Simulation summary

When Na4SrTe2F2 (space group P4/mmm) (at 2 GPa) is calculated with HSE06@PBE, the calculated energy gap is 0.98 eV.
We ran BEEF-vdW on the mercury zinc sulfide HgZn6S7 (space group R3m) and found that its calculated energy gap is 1.09 eV.
We ran r²SCAN-L on the magnesium cadmium telluride MgCdTe2 (space group P-4m2) and found that its calculated energy gap is 1.86 eV.
We ran HSE06 hybrid DFT on Ba6Y3Cu9O20 (space group P-1) and found that its calculated energy gap is 0.52 eV.
We ran GW (G₀W₀@r²SCAN) on the barium zinc oxide BaZn2O3 (space group Immm) and found that its calculated energy gap is 3.54 eV.
When the Ba-Sr-Au compound Ba2SrAu6 (space group P6/mmm) is calculated with HSE06 hybrid DFT, the calculated energy gap is 0.00 eV.
We ran r2SCAN meta-GGA on the barium aluminum germanide Ba7Al4Ge9 (space group Fmm2) and found that its calculated energy gap is 0.00 eV.
We ran HSE06 hybrid DFT on the cesium iron chromium oxide CsFeCr2O8 (space group C2/m) and found that its calculated energy gap is 3.14 eV.
When KAg3Cd(CN)6 (space group P312) is calculated with HSE06 hybrid DFT, the calculated energy gap is 3.56 eV.
We ran HSE06 hybrid DFT on BaMg(CO3)2 (space group R-3m) and found that its calculated energy gap is 6.04 eV.
When Sn3Te2S2 (space group C2/m) is calculated with HSE06 hybrid DFT, the calculated energy gap is 0.00 eV.
We ran HSEsol on Ag2CdGeTe4 (space group I-4) and found that its calculated energy gap is 0.71 eV.
We ran HSE06 hybrid DFT on the indium gallium oxide In3GaO6 (space group R-3) and found that its calculated energy gap is 3.00 eV.
We ran GW (G₀W₀@r²SCAN) on RbTlI2Br2 (space group Pnna) (start: r²SCAN) and found that its calculated energy gap is 3.76 eV.
We ran HSE06 hybrid DFT on the barium gold silicide BaAu2Si (space group Pm) and found that its calculated energy gap is 0.00 eV.
When ZnAl4As4Te (space group I-4) is calculated with HSE06 hybrid DFT, the calculated energy gap is 2.14 eV.
We ran r2SCAN meta-GGA on Ca4Au5In (space group P4/mmm) and found that its calculated energy gap is 0.00 eV.
We ran HSE06 hybrid DFT on Pb5CdSeTe5 (space group P3m1) and found that its calculated energy gap is 1.11 eV.
We ran HSE06 hybrid DFT on Tl3Er3ZrSe8 (space group R-3m) (remark: 4f levels left out) and found that its calculated energy gap is 1.21 eV.
We ran r²SCAN+SOC on the (11-20) facet of Ca-Pt-Al compound CaPtAl2 (space group R3m) (6.5 Å thick film) and found that its calculated energy gap is 0.00 eV.
When the Ba-Rh-Sn compound BaRh2Sn (space group P6_3/mmc) is calculated with BLYP, the calculated energy gap is 0.00 eV.
When the rubidium sodium zinc phosphide RbNaZn2P2 (space group P-3m1) is calculated with HSE06 hybrid DFT, the calculated energy gap is 1.62 eV.
We ran rMS-RPBEl on ZrTaC2 (space group R-3m) (1 + 1 superlattice) and found that its calculated energy gap is 0.00 eV.
When Ca3BN3 (space group P4/mmm) is calculated with GW (G₀W₀@r²SCAN), the calculated energy gap is 1.72 eV.
When TaSbRh6 (space group P4/mmm) (under uniaxial strain of -3.6% in the [110] direction, other dimensions fixed) is calculated with DFT (PBEsol), the calculated energy gap is 0.00 eV.
When the barium niobium sulfide BaNb3S6 (space group P6_3/mcm) is calculated with r2SCAN meta-GGA, the calculated energy gap is 0.00 eV.
We ran HSE06 hybrid DFT on the barium hafnium zirconium phosphide Ba2HfZrP4 (space group P2/m) and found that its calculated energy gap is 0.00 eV.
We ran HSE06 hybrid DFT on AgBi2O3F (space group P2_1/m) and found that its calculated energy gap is 2.50 eV.
We ran r²SCAN, corrected for spin-orbit coupling on Tl2O (thallium(I) oxide) (space group R-3m) and found that its calculated energy gap is 0.83 eV.
When Ga2TeSeS (space group Cc) is calculated with HSE06 hybrid DFT, the calculated energy gap is 2.58 eV.
We ran HSE06+D3 on 3R-ZrCl2 (space group R3m) and found that its calculated energy gap is 1.38 eV.
When the nickel tantalum chloride NiTa2Cl12 (space group P-1) is calculated with HSE06 hybrid DFT, the calculated energy gap is 3.55 eV.